Simulation summary

crystal & space group & system & theory & remark & result \\
\hline
Cr3Te2S2 & C2/m & - & r2SCAN with spin–orbit coupling & - & magnetic hardness parameter κ 0.50; theoretical maximum energy product 119 kJ/m³; spin-only magnetisation 0.77 T \\
TaLiF$_{6}$ & R$\bar{3}$ & $\mathrm{Ta_{Li}}$ & r2SCAN with HSE06 band edges & - & N$_{unpaired}$ (q = +4) 0.00; N$_{unpaired}$ (q = +3) 1; N$_{unpaired}$ (q = +2) 2; N$_{unpaired}$ (q = +1) 3; N$_{unpaired}$ (q = 0) 2; N$_{unpaired}$ (q = -1) 1 \\
TaMgLaSrO$_{6}$ & Pc & $\mathrm{Al_{Mg}}$ & r2SCAN with HSE06 band edges & further charges may be stable & emission FWHM at 300 K for hole capture in charge state 0 0.67 eV \\
CoZrGe$_{3}$ & Cmmm & - & r²SCAN & - & cell volume per atom 16.5 Å³ per atom \\
C$_{18}$H$_{22}$N$_{2}$O$_{6}$ & C2 & - & r2SCAN+rVV10 shifted to the HSE06 gap & - & computed absorption onset relative to the band gap 0.12 eV; lowest photon energy with direct absorption coefficient α$_{dir}$ ≥ 10 μm⁻¹ 2.92 eV; α at 589 nm (direct transitions only) 0.00 per μm; theoretical maximum power conversion efficiency of a 0.5 μm thick solar cell from direct absorption 8.1 % \\
Pd12Zn3As & P4/mmm & - & r²SCAN & - & Fermi-level DOS projected onto Pd 4d orbitals (per eV per Pd atom) 0.95; Fermi-level DOS projected onto Zn 3d orbitals (per eV per Zn atom) 0.015; Fermi-level DOS projected onto As 4s orbitals (per eV per As atom) 0.031; Fermi-level DOS projected onto As 4p orbitals (per eV per As atom) 0.36 \\
Zn$_{4}$Mg$_{2}$S$_{4}$TeSe & Cm & - & GGA-PBEsol & - & enthalpy of formation -0.88 eV atom⁻¹ \\
Ga$_{4}$Ca$_{3}$O$_{9}$ & Cmm2 & at 600 K & r²SCAN & - & phononic part of the thermal conductivity for heat flow along the crystallographic a axis 1.5 W m⁻¹ K⁻¹; lattice thermal conductivity along [010] 1.5 W m⁻¹ K⁻¹; κ$_{ph}$ ∥ c 1.4 W m⁻¹ K⁻¹ \\
AgAuF5 & C2/c & - & r2SCAN+rVV10 & - & Ag 4d orbital occupancy per atom 9.3; occupied Ag 4d band centre relative to the VBM -2.22 eV; Au 5d orbital occupancy per atom 8.6; occupied Au 5d band centre relative to the VBM -3.08 eV; F 2p orbital occupancy per atom 5.6; occupied F 2p band centre relative to the VBM -3.16 eV \\
SmRh3C(110) surface & Pm-3m & outermost layer SmRhC, subsurface 2 Rh & r²SCAN & - & work function φ 3.24 eV \\
Bi$_{3}$AsS$_{3}$ & P2$_{1}$/m & - & r2SCAN with spin–orbit coupling & The undoped crystal's own electrons and holes change the coefficient by 10 μV/K or more up to 10¹⁹ per cm³ at 300 K, up to 10²⁰ at 600 K and up to 10²⁰ at 900 K, and the second set's often at heavier doping and lower temperature too. Those values hang on the gap, and on giving electrons and holes the same relaxation time. r2SCAN usually makes a gap too narrow. HSE06 gives these bands a gap of 0.05 eV & intrinsic Seebeck coefficient at 300 K 42 uV/K; intrinsic Seebeck coefficient at 600 K 36 uV/K; intrinsic Seebeck coefficient at 900 K 5 uV/K \\
SnBa$_{8}$Ge$_{2}$ & C2/m & - & r²SCAN & - & Ba 5p orbital occupancy per atom 6.0; Ba 5p-band center vs. E$_{F}$ (occupied states) -14.68 eV; Sn 5s orbital occupancy per atom 1.8; Sn 5s-band center vs. E$_{F}$ (occupied states) -6.80 eV; Sn 5p orbital occupancy per atom 4.2; Sn 5p-band center vs. E$_{F}$ (occupied states) -1.42 eV \\
Rh$_{3}$IrMo$_{4}$ & I4/mmm & - & PET-OMAD-S (machine-learned potential) & - & polycrystalline transverse sound velocity 3.395 km/s; Debye temperature derived from elastic moduli 463.1 K \\
GaN & - & diffusion of Ga-site Be via Ga vacancies, charge state -4 & r²SCAN & The guest and the vacancy have formal charges of one sign, so they may repel, and be kept together only by the definition & barrier to migration along the (0 0 1) plane 2.01 eV; energy at the top of the highest solute-atom jump 2.01 eV; three-dimensional diffusion barrier (upper limit) 2.26 eV \\
Ca2Pd5Sn & I4mm & - & r²SCAN & - & imaginary part of the dielectric constant due to interband transitions at 0.5 eV 45; imaginary part of the dielectric constant due to interband transitions at 0.75 eV 65; imaginary part of the dielectric constant due to interband transitions at 1 eV 45; imaginary part of the dielectric constant due to interband transitions at 1.25 eV 28; imaginary part of the dielectric constant due to interband transitions at 1.5 eV 30; imaginary part of the dielectric constant due to interband transitions at 2 eV 16 \\
AlCo$_{2}$Si & Fm$\bar{3}$m & spins alternating (001) planes & GGA-PBEsol & doubtful & average DOS within approximately ±0.4 eV of the Fermi level 0.608 states/eV per atom \\
ZnIn2CrO6 & P1 & - & r2SCAN+U shifted to the HSE06 gap & - & principal refractive index at 589 nm (axis inclined 23° to c) 2.22; refractive index for 589 nm light polarised at an angle of 60° to the b-axis 2.32; refractive index for 589 nm light polarised at an angle of 31° to the a-axis 2.59 \\
A15 Mo$_{3}$Ge & - & - & r²SCAN & - & average DOS within approximately ±0.4 eV of the Fermi level 0.475 states/eV per atom; isotropic shear modulus μ (Hill approximation) 127.8 GPa; Hill Young's modulus E$_{H}$ 328.1 GPa; elastic stiffness c11 462.7 GPa; elastic stiffness c12 148.3 GPa; elastic stiffness c44 111.2 GPa \\
RhYbO$_{3}$ & Cmcm & - & r²SCAN & - & N(E$_{F}$) 0.56 per eV per atom \\
ordered ZnSe$_{0.5}$S$_{0.5}$ & P3m1 & $\mathrm{S_{Zn}}$, site 1b at 1/3 2/3 0.48, in the growth that favours it most & r2SCAN with HSE06 band edges & further charges may be stable & energy of defect formation with the Fermi level at the gap centre 2.32 eV \\
NiY$_{5}$Te$_{4}$ & I4/m & on the lattice of Y5NiSe4 & PBEsol+DMFT & - & maximum long-time d-shell magnetic moment in the paramagnetic phase 0.007 Bohr magnetons; max. d-shell μ$_{inst}$ 1.019 Bohr magnetons; mass enhancement m*/m 1.014 \\
WPd6Au & P4/mmm & - & r²SCAN & - & unscreened intraband plasma energy 3.35 eV; lowest principal unscreened plasma frequency 1.89 eV; ħω of the lowest plasmon 21.88 eV; negative of the ratio of the real to the imaginary part of the permittivity at 633 nm 0.27; solar absorptivity of the opaque material 33 %; visible light transmission (VLT) through a 10 nm film 12 % \\
BaAg2BiSb & P4/nmm & - & r2SCAN+rVV10 & - & Bi 6p orbital occupancy per atom 3.7; Bi 6p-band center vs. E$_{F}$ (occupied states) -2.74 eV; Sb 5s orbital occupancy per atom 1.7; Sb 5s-band center vs. E$_{F}$ (occupied states) -9.40 eV; Sb 5p orbital occupancy per atom 4.4; Sb 5p-band center vs. E$_{F}$ (occupied states) -2.42 eV \\
Ga$_{2}$ZnTe$_{3}$Se & P1 & - & r2SCAN+rVV10 & - & incompressibility 39 GPa \\